LaAuSeSO8 (P3m1) was studied in SevenNet-l3i5 (machine-learned potential), where its unit cell volume (Z = 1) equals 199.9 Å³ and its volume per atom equals 16.65 Å³. Within PBEsol, Li4SrSe2I2 (P4/mmm) is found to have a unit cell volume (9 atoms) of 246.7 Å³. Within r2SCAN, TaAsSe (Pbcm) is found to have a unit cell volume of 231.7 Å³ and a number of atoms in the cell of 12. Within r2SCAN, ZnMnTiS4 (Imma) is found to have a unit cell volume (28 atoms) of 528.6 Å³. Within r2SCAN+U, CuZnPdF6 (C2/c) is found to have a unit cell volume (Z = 4) of 438.8 Å³ and a volume per atom of 12.19 Å³. Within MACE-MPA-0+D3(BJ) (machine-learned potential), SnGe2S6 (C2) is found to have a unit cell volume of 426.7 Å³ and a number of formula units Z of 2. Within r2SCAN, HfGeSn2O8 (Immm) is found to have a unit cell volume of 276.5 Å³ and a number of atoms in the cell of 24. Within PET-MAD-S 1.6 (machine-learned potential), SbBN2 (P-4m2) is found to have a unit cell volume of 41.30 Å³ and a number of formula units Z of 1. Ir was studied in r2SCAN, where its unit cell volume (4 atoms) equals 56.76 Å³. Cu (Cmcm) was studied in PBEsol, where its unit cell volume equals 47.67 Å³, its number of atoms in the cell equals 4 and its volume per atom equals 11.92 Å³. ZnCdSn2O6 (R32) was studied in r2SCAN, where its unit cell volume (hexagonal axes) equals 358.5 Å³ and its number of formula units Z equals 3. Within LDA, anatase TiO2 is found to have a unit cell volume of 132.3 Å³ and a number of formula units Z of 4.